Computed values

compound	symmetry	functional	colour CIELAB (L*)	colour CIELAB (a*)	colour CIELAB (b*)	colour CIELAB (C*)
AuBiSb₂	C2/m	r2SCAN+rVV10	93	0.00	1	1
MgPt₂Au	P4/mmm	r2SCAN meta-GGA	81	4	-2	4
Pd₆Sn₂S	P6̄2m	r2SCAN meta-GGA	79	-1	5	5
HfNiPd	I4mm	r2SCAN meta-GGA	68	5	0.00	5